compound & functional & energy from the start [eV] \\
\hline
Si: the Si(001) surface with 2 Sn and 2 H added, structure a123ba & PBEsol & -0.65 \\
SiC: 4H-SiC with 2 C, 1 F and 1 N added, in charge state +1, structure 3d4119 & PBEsol & -5.04 \\